Task: estimate the PET-OMat-S (machine-learned potential) result for trigonal Ga3AsSb2 [P3m1].
Answer: volume of the conventional unit cell 167.7 Å³ and number of formula units Z 1

Task: estimate the PBEsol result for hexagonal BaHfIr6Si4 [P6/mmm].
Answer: volume of the conventional unit cell (Z = 1) 195.6 Å³

Q: What does PBEsol give for trigonal SrSbAsO6 [P312]?
A: The volume of the conventional unit cell (9 atoms) is 122.1 Å³.

Q: What does PBEsol give for sinoite (Si2N2O)?
A: The volume of the conventional unit cell is 240.0 Å³, the number of formula units Z is 4 and the volume per atom is 12.00 Å³.

Task: estimate the PET-OMat-S (machine-learned potential) result for cubic MgY2Ag [Fm-3m].
Answer: volume of the conventional unit cell 410.6 Å³ and number of formula units Z 4

Q: What does EAM (force field) give for orthorhombic Pt3Au [Pmmm]?
A: The volume of the conventional unit cell is 64.77 Å³ and the number of formula units Z is 1.

Task: estimate the r²SCAN result for cubic La4NiCd [F-43m].
Answer: volume of the conventional unit cell 2840 Å³, number of atoms in the cell 96 and volume per atom 29.58 Å³

Q: What does PBEsol give for NbRu3 [P63/mmc]?
A: The volume of the conventional unit cell is 114.3 Å³ and the number of atoms in the cell is 8.

Task: estimate the PBEsol result for simple cubic Ge [Pm-3m].
Answer: volume of the conventional unit cell (1 atom) 18.96 Å³

Q: What does PBEsol give for trigonal PbSiGe2 [P3m1]?
A: The volume of the conventional unit cell (8 atoms) is 218.0 Å³ and the volume per atom is 27.25 Å³.

Q: What does PBE give for tetragonal ThNi2 [I4/mmm]?
A: The volume of the conventional unit cell (Z = 4) is 215.3 Å³.

Task: estimate the r2SCAN+U result for monoclinic ZnMnSi2O6 [C2/c].
Answer: volume of the conventional unit cell 461.6 Å³ and number of atoms in the cell 40

Task: estimate the rev-vdW-DF2 result for Ge3SiO8 [C2/m].
Answer: volume of the conventional unit cell 219.2 Å³, number of formula units Z 2 and volume per atom 9.133 Å³

Q: What does PET-MAD-S 1.6 (machine-learned potential) give for orthorhombic Mg2Ir2Al [Immm]?
A: The volume of the conventional unit cell (10 atoms) is 169.0 Å³.

Q: What does r2SCAN+rVV10 give for PtSbS [P213]?
A: The volume of the conventional unit cell is 240.2 Å³, the number of formula units Z is 4 and the volume per atom is 20.02 Å³.

Q: What does r²SCAN give for tetragonal SrMnGe [P4/nmm]?
A: The volume of the conventional unit cell (Z = 2) is 144.7 Å³ and the volume per atom is 24.12 Å³.

Task: estimate the MACE-MPA-0 (machine-learned potential) result for monoclinic MgCdZn2Si2O8 [C2/m].
Answer: volume of the conventional unit cell 296.2 Å³ and number of formula units Z 2

Task: estimate the PBE result for tetragonal ZrOTe [P-4m2].
Answer: volume of the conventional unit cell 150.4 Å³, number of formula units Z 2 and volume per atom 25.07 Å³

Task: estimate the PBE+D3(BJ) result for monoclinic CaCdI4 [P2/m].
Answer: volume of the conventional unit cell (6 atoms) 224.1 Å³ and volume per atom 37.34 Å³

Task: estimate the rVV10 result for triclinic C14H4I6N4 [P-1].
Answer: volume of the conventional unit cell 517.0 Å³ and number of formula units Z 1

Task: estimate the r²SCAN result for tetragonal Tb3Cr3Te4 [P4mm].
Answer: volume of the conventional unit cell (Z = 1) 248.0 Å³

Q: What does PBE give for KO4Cl [F-43m]?
A: The volume of the conventional unit cell is 444.4 Å³, the number of formula units Z is 4 and the volume per atom is 18.52 Å³.

Q: What does r²SCAN give for Hf2CoAs [P21/m]?
A: The volume of the conventional unit cell (8 atoms) is 137.0 Å³.

Task: estimate the r²SCAN result for orthorhombic SrAgZn2Ga [Imm2].
Answer: volume of the conventional unit cell 210.1 Å³ and number of formula units Z 2

Q: What does r²SCAN give for rhombohedral NaTlTe2 [R-3m]?
A: The volume of the conventional unit cell (hexagonal axes) is 380.1 Å³ and the number of formula units Z is 3.

Task: estimate the HSE06 result for Pd3Ga [Pm-3m].
Answer: volume of the conventional unit cell 58.97 Å³ and number of formula units Z 1

Q: What does BLYP give for CuSn4 [Ccce]?
A: The volume of the conventional unit cell is 553.6 Å³ and the number of atoms in the cell is 20.

Task: estimate the r2SCANh result for tetragonal TiRuO4 [I41md].
Answer: volume of the conventional unit cell 250.8 Å³ and number of formula units Z 4

Task: estimate the r2SCAN+D3(BJ) result for HfTiPtS6 [P3m1].
Answer: volume of the conventional unit cell (Z = 1) 180.7 Å³ and volume per atom 20.08 Å³

Q: What does HSE06 give for rhombohedral RbScS2 [R3m]?
A: The volume of the conventional unit cell (hexagonal axes, Z = 3) is 292.7 Å³.

Q: What does rigid-ion Morse (force field) give for trigonal Mg4GeSiO8 [P3m1]?
A: The volume of the conventional unit cell is 155.3 Å³ and the number of formula units Z is 1.

Task: estimate the r²SCAN result for monoclinic Ba4PdIn [C2/c].
Answer: volume of the conventional unit cell (Z = 4) 1047 Å³